Formula	Space group	Case	Functional	Remark	Result
hafnium zirconium lanthanum aluminum oxide glass (Hf0.38Zr0.29La0.21Al0.12O1.835)	-	-	r2SCAN+rVV10	a learned potential made the glass	density ρ 6.90 g cm⁻³
Hf4RhAu	P4/mmm	-	DFT-r2SCAN	-	G-modulus 63.5 GPa; E 167 GPa; Poisson's coefficient ν 0.31; density ρ 14.4 g cm⁻³; K 149 GPa; A_U 0.31
Cu2CdGeSe2S2	C2	at 300 K	DFT-r2SCAN	-	force from third-order IFCs as % of that from second-order IFCs at classical thermal displacements 22; four-phonon percentage of the total scattering rate of heat-carrying phonons 15; percent of lattice heat conduction due to interband phonon tunneling 3
interface of AlN with AlxGa1−xN (x = 0.75) grown on AlN(10−10)	-	-	HSE06+SOC	this method failed a lab check: barrier for holes	valence-band edge of the first layer above that of the second layer -0.247 eV